Simulation summary

CsRb2Tl3Cl6 in C2/m / r²SCAN+rVV10 / volume 34.6 Å³ per atom
GaNbFe2 in No. 123 / r2SCAN meta-GGA / colour CIELAB (L*) 81 / colour CIELAB (a*) -1 / colour CIELAB (b*) 3 / colour CIELAB (C*) 4
Hf2RuCu in P4/mmm / r2SCAN meta-GGA / elastic constant (C11) 276 GPa / elastic constant (C12) 126 GPa / elastic constant (C13) 121 GPa / elastic constant (C33) 227 GPa / elastic constant (C44) 68.4 GPa / elastic constant (C66) 73.9 GPa
InBiTe in No. 62, at a temperature of 600 K / r²SCAN+rVV10 / median speed (heat carriers along the best direction) 0.97 km/s / median lifetime (heat carriers along the best direction) 17 ps
Pd5Se in No. 12 / r2SCAN meta-GGA / bulk modulus 157 GPa
ordered Hg0.5Zn0.5Se in No. 115 / r²SCAN+rVV10 / electron mass (in the ab plane) 0.047 m_e / electron mass (along c) 0.076 m_e
defect chalcopyrite mercury thiogallate in No. 82, negative charge carriers (e⁻) / HSE06 + SOC / highest power factor over relaxation time (with a coefficient of at least 100 microvolt per K, 900 K) 9.5 ×10¹⁰ W/(m K² s)
MgAs4 in P41212, Mg vacancy, in the growth that favours it most / r²SCAN with HSE06 band edges (remark: further charges may be stable) / formation energy with Fermi level at valence band top (charge 0) 2.37 eV / formation energy with Fermi level at valence band top (charge -1) 2.53 eV / formation energy with Fermi level at valence band top (charge -2) 3.02 eV
FeLaBaO4 in No. 107 / r²SCAN+U / shear modulus 61.1 GPa / Young's modulus 156 GPa / Poisson ratio 0.27 / density 6.50 g/cm³ / hydrostatic bulk modulus 112 GPa / universal anisotropy index 0.30
Sn2V in No. 140 / r2SCAN meta-GGA / mean spins with what they induce (V) 2.34 μB
BeAgKCl4 in No. 11 / r²SCAN+rVV10 / mean electron effective mass 0.50 electron masses
Ni8N in Fm-3m / HSE12s / largest spin moment on one atom 1.158 μB
pyrite-type GeN2 in No. 205, Si atom occupying a N lattice site / r²SCAN with HSE06 band edges / zero phonon line (electron capture at charge 0) 2.77 eV / relaxation energy (electron capture at charge 0) 0.34 eV / mean phonon energy (electron capture at charge 0) 79 meV / lower bound on the Huang Rhys factor (electron capture at charge 0) 4.3 / classical barrier to nonradiative capture (electron capture at charge 0) 4.39 eV / emission peak if radiative (electron capture at charge 0) 2.43 eV
Ti10ON in No. 2, uniaxial strain ε = +1% along [001] / HSE06 hybrid DFT / calculated band gap 0.00 eV
3R-niobium diselenide / r²SCAN+rVV10 / shear modulus 25.8 GPa / Young's modulus 64.9 GPa / Poisson ratio 0.26 / density 6.17 g/cm³ / hydrostatic bulk modulus 35.3 GPa / universal anisotropy index 3.8 [experiment: NbSe2 (2H, P63/mmc): density 6.3 g/cm³; NbSe2 (P63/mmc): bulk modulus 41 GPa]
ferric titanate in No. 15 / r2SCAN meta-GGA / mean spins with what they induce (Fe) 4.75 μB
Sn3In5Cu4 in No. 121 / HSE06 hybrid DFT / calculated band gap 0.00 eV
strontium zirconate in No. 63 / r2SCAN meta-GGA / calculated band gap 4.10 eV
Nb2V3Ru in R-3m / r2SCAN meta-GGA / plasma frequency 3.87 eV / rms Fermi velocity 3.42 ×10⁵ m/s / resistivity times mean free path 12.1 ×10⁻¹⁶ Ω m² / lowest plasma frequency 3.65 eV / highest plasma frequency 4.28 eV / resistivity times mean free path along best axis 10.2 ×10⁻¹⁶ Ω m²
Sr2AgN in Cmcm / r2SCAN meta-GGA / reflectance (450 nm) 43 % / reflectance (550 nm) 48 % / reflectance (633 nm) 48 % / reflectance (650 nm) 48 %
Sn3Y5S in No. 193 / r2SCAN meta-GGA / nearest neighbours (Y–S) 2.77 Å / nearest neighbours (Y–Sn) 3.14 Å
NiPd6Ga2 in Fmmm / r2SCAN meta-GGA / states at the Fermi level per eV per atom of its element (Ni 3d) 1.06 / states at the Fermi level per eV per atom of its element (Pd 4d) 0.24 / states at the Fermi level per eV per atom of its element (Ga 4s) 0.086 / states at the Fermi level per eV per atom of its element (Ga 4p) 0.20
ScNiPdSi3 in I4/mmm / r2SCAN meta-GGA / electrons per atom (filled shells, Sc 3d) 1.9 / band centre from the Fermi level (filled shells, Sc 3d) -2.24 eV / electrons per atom (filled shells, Ni 3d) 8.9 / band centre from the Fermi level (filled shells, Ni 3d) -3.10 eV / electrons per atom (filled shells, Pd 4d) 9.2 / band centre from the Fermi level (filled shells, Pd 4d) -4.25 eV
Ni3VTe2Se2 in Cmm2 / r2SCAN meta-GGA / bulk over shear modulus 1.89 / longitudinal sound speed 3.37 km/s / transverse sound speed 1.88 km/s / mean sound speed 2.09 km/s / Debye temperature 224 K / minimum lattice thermal conductivity 0.51 W/(m K)
MnPbK2I6 in No. 148 / r²SCAN+U+rVV10 shifted to the HSE06 gap / refractive index at long wavelengths 2.13 / electronic permittivity 4.54 / refractive index at 589 nm 2.27 / birefringence at long wavelengths 0.028 / birefringence at 589 nm 0.030 / Abbe number 10
Au6PdCd in No. 139, under 4 GPa pressure / HSE06 hybrid DFT / lowest optical phonon at the zone centre (negative if imaginary) 60.73 cm⁻¹
a-SiO2, interstitial Au atom, site-averaged, EF at VBM, μ_Au from fcc Au / r2SCAN meta-GGA (remark: the same calculation in HSE06 failed its lab check; a learned potential made the glass) / formation energy (charge +2) 0.92 eV / formation energy (charge +1) 0.16 eV / formation energy (charge 0) 3.08 eV / formation energy (charge -1) 6.95 eV
Rb2Cs4SbAs in No. 187 / r²SCAN+rVV10 / electron mass (in the ab plane) 0.22 m_e / electron mass (along c) 0.20 m_e
indium phosphide, S atom occupying a P lattice site paired with a Zn atom occupying an In lattice site / r2SCAN meta-GGA / binding energy (positive if they attract) (S_P(+1) + Zn_In(-1) → S_P–Zn_In(0)) 0.41 eV
Cu2TlKBr4 in No. 23 / r²SCAN+rVV10 / volume 29.0 Å³ per atom
RbFr2H3 in No. 139 / r²SCAN+rVV10 / nearest neighbours (Rb–H) 2.95 Å / nearest neighbours (Fr–H) 3.14 Å
Rb2PoCl6 in No. 87 / HSE06 hybrid DFT / lowest optical phonon at the zone centre (negative if imaginary) 10.83 cm⁻¹